We ran r2SCAN meta-GGA on CaLaTi2O6 (Fm-3m) and found that its unit cell volume is 472.8 Å³ and its number of formula units Z is 4. When InP is calculated with Vashishta (force field), the volume of the unit cell is 202.1 Å³, the number of atoms in the cell is 8 and the volume per atom is 25.26 Å³. We ran r2SCAN+D3(BJ)-ATM on rhombohedral NaBiHf2O6 (R3, rhombohedral) and found that its unit-cell volume (hexagonal axes) is 399.0 Å³, its number of formula units Z is 3 and its volume per atom is 13.30 Å³. When monoclinic Sc3BiSbTe (C2/c, monoclinic) is calculated with PET-OMat-S (machine-learned potential), the unit cell volume (Z = 4) is 628.8 Å³. We ran DFT-LDA on orthorhombic Ga4PAs3 (Amm2, orthorhombic) and found that its volume of the unit cell is 349.6 Å³ and its number of formula units Z is 2. We ran MACE-MPA-0 (machine-learned potential) on cubic WAg (Pm-3m, cubic) and found that its volume of the conventional unit cell is 33.45 Å³ and its number of atoms in the cell is 2. We ran PET-OMAD-S (machine-learned potential) on wurtzite CdTe (P63mc) and found that its unit cell volume is 137.1 Å³, its number of formula units Z is 2 and its volume per atom is 34.27 Å³. When monoclinic Mn2FeCo2Ni7 (Pm, monoclinic) is calculated with MEAM (force field), the unit cell volume (12 atoms) is 135.2 Å³. We ran r2SCAN+rVV10 on Hf4HgF2 (P-3m1) and found that its volume of the unit cell is 128.0 Å³, its number of atoms in the cell is 7 and its volume per atom is 18.28 Å³. We ran r2SCAN meta-GGA on tetragonal BaAc2ThGeS3 (P4/mmm, tetragonal) and found that its cell volume is 235.4 Å³ and its number of formula units Z is 1. We ran r2SCAN meta-GGA on orthorhombic Sc2HfPt3 (Immm, orthorhombic) and found that its conventional cell volume (Z = 2) is 223.1 Å³. When rhombohedral SnSi7C8 (R3m, rhombohedral) is calculated with PET-OMAD-S (machine-learned potential), the unit cell volume (hexagonal axes) is 528.1 Å³, the number of formula units Z is 3 and the volume per atom is 11.00 Å³. When orthorhombic Pb2ZrTiO6 (Pmm2, orthorhombic) is calculated with DFT (PBEsol), the cell volume V is 135.8 Å³ and the number of atoms in the cell is 10. When tetragonal NiAuAl4 (P4/mmm, tetragonal) is calculated with r2SCAN meta-GGA, the cell volume V (Z = 1) is 99.18 Å³ and the volume per atom is 16.53 Å³. When SnSiO4 (C2) is calculated with r2SCAN meta-GGA, the cell volume is 428.5 Å³ and the number of formula units Z is 4. When trigonal Mg3Be3Se4Te2 (P3m1, trigonal) is calculated with r2SCAN+SOC, the volume of the unit cell is 284.1 Å³, the number of formula units Z is 1 and the volume per atom is 23.68 Å³.